Simulation summary

| Compound | Symmetry | Theory | Result |
|---|---|---|---|
| RbHf₂Cl₉ | P2/c | r2SCAN+rVV10 | mean Bader charge (Rb) 0.90 e; mean Bader charge (Hf) 2.46 e; mean Bader charge (Cl) -0.65 e |
| CsCl-type MgPd | Pm-3m | r2SCAN meta-GGA | mean Bader charge (Mg) 1.58 e; mean Bader charge (Pd) -1.58 e |
| NaBaNpBr₆ | P-31c | r2SCAN+U | mean Bader charge (Na) 0.88 e; mean Bader charge (Ba) 1.61 e; mean Bader charge (Np) 2.01 e; mean Bader charge (Br) -0.75 e |
| Mg₃GaSn₂ | Cmmm | r2SCAN meta-GGA | mean Bader charge (Mg) 1.48 e; mean Bader charge (Ga) -1.09 e; mean Bader charge (Sn) -1.68 e |
| La3In2Ga | P-3m1 | r2SCAN meta-GGA | mean Bader charge (La) 1.19 e; mean Bader charge (In) -1.15 e; mean Bader charge (Ga) -1.28 e |
| V₂CrRh | P4/mmm | r2SCAN meta-GGA | mean Bader charge (V) 0.77 e; mean Bader charge (Cr) -0.32 e; mean Bader charge (Rh) -1.22 e |
| Hf₄TiIn₃ | P4/mmm | r2SCAN meta-GGA | mean Bader charge (Hf) 0.43 e; mean Bader charge (Ti) 0.66 e; mean Bader charge (In) -0.79 e |
| chromium phosphate (CrPO₄) | Pnma | r2SCAN+U | mean Bader charge (Cr) 1.97 e; mean Bader charge (P) 3.87 e; mean Bader charge (O) -1.46 e |
| MgFe₄Rh₅ | P4/mmm | r2SCAN meta-GGA | mean Bader charge (Mg) 1.58 e; mean Bader charge (Fe) 0.69 e; mean Bader charge (Rh) -0.87 e |
| YBi₃ | Pmm2 | r2SCAN+rVV10 | mean Bader charge (Y) 1.70 e; mean Bader charge (Bi) -0.57 e |
| C₁₈H₁₈N₂O₂ | P-1 | r2SCAN+rVV10 | mean Bader charge (C) 0.18 e; mean Bader charge (H) 0.11 e; mean Bader charge (O) -1.25 e; mean Bader charge (N) -1.32 e |
| YCrBr6 | C2 | r2SCAN+U+rVV10 | mean Bader charge (Y) 2.08 e; mean Bader charge (Cr) 1.49 e; mean Bader charge (Br) -0.60 e |